crystal  symmetry  method  result
orthorhombic BaCuTe2O7  #40  r2SCAN  rms displacement at 298 K (Ba, a) 0.089 Å; rms displacement at 298 K (Ba, b) 0.092 Å; rms displacement at 298 K (Ba, c) 0.080 Å; rms displacement at 298 K (Cu, a) 0.065 Å; rms displacement at 298 K (Cu, b) 0.097 Å; rms displacement at 298 K (Cu, c) 0.068 Å
tetragonal CaMgSe2  #123  r2SCAN  rms displacement at 298 K (Ca, c) 0.093 Å; rms displacement at 298 K (Ca, perpendicular to c) 0.090 Å; rms displacement at 298 K (Mg, c) 0.136 Å; rms displacement at 298 K (Mg, perpendicular to c) 0.140 Å; rms displacement at 298 K (Se, c) 0.108 Å; rms displacement at 298 K (Se, perpendicular to c) 0.103 Å
rhombohedral BiI3  R-3  r2SCAN+rVV10  rms displacement at 298 K (Bi, c) 0.169 Å; rms displacement at 298 K (I, c) 0.175 Å
orthorhombic BaMo2O5(SeO3)2  #36  r2SCAN  rms displacement at 298 K (Se, a) 0.083 Å; rms displacement at 298 K (Se, b) 0.102 Å; rms displacement at 298 K (Se, c) 0.102 Å; rms displacement at 298 K (O, a) 0.117 Å; rms displacement at 298 K (O, b) 0.140 Å; rms displacement at 298 K (O, c) 0.137 Å
orthorhombic CuMg14AlO16  #47  r2SCAN  rms displacement at 298 K (Cu, a) 0.085 Å; rms displacement at 298 K (Cu, b) 0.095 Å; rms displacement at 298 K (Cu, c) 0.110 Å; rms displacement at 298 K (Mg, a) 0.063 Å; rms displacement at 298 K (Mg, b) 0.065 Å; rms displacement at 298 K (Mg, c) 0.065 Å
monoclinic Mn5CrO8  #12  r2SCAN+U  rms displacement at 298 K (O, a) 0.079 Å; rms displacement at 298 K (O, b) 0.075 Å; rms displacement at 298 K (O, c) 0.075 Å
rhombohedral Sc6NbO12  #148  r2SCAN  rms displacement at 298 K (Sc, c) 0.079 Å; rms displacement at 298 K (Sc, perpendicular to c) 0.084 Å; rms displacement at 298 K (Nb, c) 0.075 Å; rms displacement at 298 K (Nb, perpendicular to c) 0.089 Å; rms displacement at 298 K (O, c) 0.085 Å; rms displacement at 298 K (O, perpendicular to c) 0.093 Å
hexagonal La2O2Te  #194  r2SCAN  rms displacement at 298 K (La, c) 0.070 Å; rms displacement at 298 K (La, perpendicular to c) 0.075 Å; rms displacement at 298 K (O, c) 0.084 Å; rms displacement at 298 K (O, perpendicular to c) 0.095 Å; rms displacement at 298 K (Te, c) 0.076 Å; rms displacement at 298 K (Te, perpendicular to c) 0.086 Å
monoclinic Ba2Cu(AsO4)2  #12  r2SCAN  rms displacement at 298 K (Ba, a) 0.092 Å; rms displacement at 298 K (Ba, b) 0.102 Å; rms displacement at 298 K (Ba, c) 0.101 Å; rms displacement at 298 K (Cu, a) 0.090 Å; rms displacement at 298 K (Cu, b) 0.077 Å; rms displacement at 298 K (Cu, c) 0.104 Å
Co2Al5  P63/mmc  r2SCAN  rms displacement at 298 K (Co, c) 0.060 Å; rms displacement at 298 K (Co, perpendicular to c) 0.064 Å; rms displacement at 298 K (Al, c) 0.078 Å; rms displacement at 298 K (Al, perpendicular to c) 0.073 Å
orthorhombic SrAu2P4  #70  r2SCAN  rms displacement at 298 K (P, a) 0.113 Å; rms displacement at 298 K (P, b) 0.116 Å; rms displacement at 298 K (P, c) 0.118 Å
trigonal TiSnNbO6  #163  r2SCAN+U  rms displacement at 298 K (Ti, c) 0.076 Å; rms displacement at 298 K (Ti, perpendicular to c) 0.064 Å; rms displacement at 298 K (Sn, c) 0.059 Å; rms displacement at 298 K (Sn, perpendicular to c) 0.062 Å; rms displacement at 298 K (Nb, c) 0.071 Å; rms displacement at 298 K (Nb, perpendicular to c) 0.059 Å